Simulation summary

crystal & symmetry & case & method & result \\
\hline
β-Ca$_2$SiO$_4$ & P2$_1$/c, monoclinic & Ca 2p level, reference: calcium, in space group 225 & DFT-r2SCAN & binding energy from the valence band top 344.47 eV; binding energy shift -1.73 eV; initial state part of the shift -4.58 eV; screening part of the shift 2.86 eV \\
MgHg3Te4 & P-43m & Hg 4f7/2 core level & DFT-HSE06 & binding energy from the valence band top 98.45 eV \\
wolframite-type MgMoO$_4$ & P2/c, monoclinic & Mo 3d5/2 level & DFT-HSE06 & binding energy from the valence band top 228.67 eV \\
BaCu$_3$O$_4$ & Cmmm, orthorhombic & O 1s level & DFT-HSE06 & binding energy from the valence band top 527.55 eV \\